First-principles data

When Cu2GeTe3 (Immm) is calculated with r2SCAN, the unit cell volume (12 atoms) is 265.1 Å³ and the volume per atom is 22.09 Å³.
When ScMoN2 (P63mc) is calculated with r2SCAN, the volume of the conventional unit cell (Z = 8) is 343.4 Å³ and the volume per atom is 10.73 Å³.
We ran r2SCAN+D4 on BaCaAs2 (P-6m2) and found that its unit cell volume is 125.0 Å³ and its number of atoms in the cell is 4.
When Cr1 Fe3 Te4 (P4̄3m, no. 215) is calculated with PBEsol, the conventional cell volume (8 atoms) is 180.3 Å³.
We ran r2SCAN on La2 Se11 Y4 (Pm, no. 6) and found that its cell volume V (17 atoms) is 425.0 Å³ and its volume per atom is 25.00 Å³.
We ran r2SCAN on Ge3 Ni6 Sb1 (Amm2, no. 38) and found that its unit cell volume (60 atoms) is 787.2 Å³.
We ran PET-OMat-S (machine-learned potential) on VCrFe (P4/nmm) and found that its volume of the unit cell is 71.73 Å³ and its number of atoms in the cell is 6.
When Al2 N3 Zr1 (P6₃mc, no. 186) is calculated with r2SCAN, the conventional cell volume (Z = 4) is 267.8 Å³ and the volume per atom is 11.16 Å³.
When GaAlSb2 (R3m) is calculated with PBEsol, the unit cell volume (hexagonal axes) is 351.7 Å³, the number of atoms in the cell is 12 and the volume per atom is 29.30 Å³.
We ran r2SCAN on Sc3Zr2Si3 (P63/mcm) and found that its unit-cell volume (16 atoms) is 314.6 Å³.
When S10 Sn4 Ta1 (P3̄m1, no. 164) is calculated with rVV10, the unit cell volume (15 atoms) is 343.0 Å³ and the volume per atom is 22.87 Å³.
When Al4 C4 Si1 (P6₃mc, no. 186) is calculated with HSE06, the volume of the unit cell is 200.7 Å³ and the number of atoms in the cell is 18.
When hcp Ru (P6₃/mmc, no. 194) is calculated with r2SCAN, the unit cell volume is 26.98 Å³ and the number of atoms in the cell is 2.
We ran PET-OMAD-S (machine-learned potential) on Ru3Ir (P63/mmc) and found that its unit cell volume is 107.8 Å³ and its number of formula units Z is 2.
We ran HSEsol on Ag1 Cs1 Se1 (P4/nmm, no. 129) and found that its cell volume is 176.6 Å³ and its number of formula units Z is 2.
When As1 Ga2 Sb1 (P3m1, no. 156) is calculated with PBEsol, the cell volume V (4 atoms) is 102.5 Å³ and the volume per atom is 25.62 Å³.